Calculations on Ta3Cu5 (space group P4/mmm) ((001)-plane biaxial strain: +2.4%) with DFT-PBEsol yield a density of states within about 0.2 eV of the Fermi level of 0.940 states/eV per atom and a mean in-plane stress, positive in tension of 3.052 GPa. Calculations on VWS4 (space group Amm2) with BEEF-vdW yield a density of states within about 0.2 eV of the Fermi level of 0.225 states/eV per atom, a spin polarisation near the Fermi level of -64.23 % and a largest spin moment on one atom of 0.907 μB. With SCAN+rVV10, we obtain for a Ti3Co2Cu3(10-10) slab (space group P-62m) (thickness t = 16.8 Å) a density of states within about 0.2 eV of the Fermi level of 0.694 states/eV per atom. With DFT (r2SCAN), we obtain for a (100)-oriented film of HfPtPd2 (~10 Å slab cut parallel to the {110} planes of the tetragonal parent structure) a density of states within about 0.2 eV of the Fermi level of 0.352 states/eV per atom. Calculations on Lu4NO3 (space group Pm-3m) (fixed Sc4NO3 cell) with DFT (r2SCAN) yield a density of states within about 0.2 eV of the Fermi level of 0.214 states/eV per atom. Calculations on FeNi2Au (space group R-3m) ((0001)-plane biaxial strain: +0.75%) with DFT-PBEsol yield a density of states within about 0.2 eV of the Fermi level of 0.938 states/eV per atom, a mean Fermi velocity of 3.526 10⁵ m/s, a spin polarisation near the Fermi level of -64.28 %, a largest spin moment on one atom of 2.721 μB, an energy relative to the unstrained cell of 1.288 meV/atom and a mean in-plane stress, positive in tension of 2.096 GPa. Calculations on CoNi3Cu2 (space group P3m1) (uniaxially strained by +2.4% along [11-20], zero transverse strain) with mBEEF yield a density of states within about 0.2 eV of the Fermi level of 0.849 states/eV per atom, a spin polarisation near the Fermi level of -65.24 % and a largest spin moment on one atom of 1.904 μB. With DFT (LDA), we obtain for AgInSe2 (space group R-3m) (+2.4% shear strain between [0001] and [11-20]) a density of states within about 0.2 eV of the Fermi level of 0.285 states/eV per atom and a mean Fermi velocity of 3.939 10⁵ m/s.